1. Ca2Fe3O8 [C2, No. 5], species: O2, start: crystal: r2SCAN meta-GGA first-stage gravimetric O2 release capacity 2.8 %
2. CaCdHf2O6 [Pmn2_1, No. 31]: r2SCANh calculated band gap E_g 4.82 eV
3. BaNdON [P2_1/c, No. 14]: DFT (PBE) crystal density 5.76 g cm⁻³
4. rhombohedral germanium monotelluride, +3% (11-20) biaxial strain, out-of-plane dimension fixed: DFT (PBEsol) lowest ω_opt(Γ) (< 0 if imaginary) 77.37 cm-1
5. Tl2FeAuCl6 [I4/mmm, No. 139]: r2SCAN+U+rVV10 maximum local magnetic moment 3.87 Bohr magnetons, net magnetization 0.00 T, energy gain of the FM state over the most stable alternative spin configuration -149 meV per magnetic atom
6. NiNb3S6 [P6_322, No. 182], double counting: fixed, kelvin: 600: PBEsol+DMFT at 600 K with a fixed double counting, paramagnetic paramagnetic DMFT band gap 0.0 eV, DMFT mass enhancement 1/Z 1.6, coefficient of the T-linear electronic heat capacity per formula unit in DMFT 42.3 mJ/(mol K²), maximum single-axis long-lived local moment of the paramagnetic phase from DMFT 0.6 Bohr magnetons, maximum root-mean-square z component of the instantaneous local moment in DMFT 1.68 Bohr magnetons; vs observed: NiNb3S6 (P6322): band gap 0 eV (metallic, no gap)
7. MnPd3O6 [Cmmm, No. 65]: PBEsol+DMFT at 600 K, paramagnetic maximum root-mean-square z component of the instantaneous local moment in DMFT 4.84 Bohr magnetons, maximum single-axis long-lived local moment of the paramagnetic phase from DMFT 4.8 Bohr magnetons, E_g (DMFT, paramagnetic) 0.6 eV
8. LiBiPoI2 [R3m, No. 160]: optB86b-vdW layer exfoliation energy 26.0 meV/Å^2
9. TlAuSe3 [C2/c, No. 15]: HSE06 hybrid DFT calculated band gap E_g 1.32 eV
10. RhBi3 [Pnma, No. 62]: r2SCAN+D4 formation energy per atom -0.12 eV atom⁻¹
11. sodium lutetium double tungstate [I-4m2, No. 119]: r2SCAN meta-GGA calculated band gap E_g 4.51 eV
12. bcc barium metal: DFT-LDA near-Fermi-level density of states (DOS, window half-width ≈ 0.4 eV) 1.343 states/eV per atom
13. MnBi2Te4 [R-3m, No. 166], two-dimensional (2D) nanosheet, 2-layer-thick film: PBE+D3(BJ) cleavage energy 0.45 J/m^2
14. MgOs2O6 [P21/c]: r2SCAN meta-GGA formation energy per atom -1.53 eV atom⁻¹
15. KNaCdTe2 [C2/m]: DFT (PBE) volume 36.3 Å3/atom
16. SiC: 4H-SiC with 3 C, 1 P and 1 H added, and 1 Si removed, in charge state +1, structure 9a3e96: PBEsol energy difference ΔE with respect to the starting configuration -0.22 eV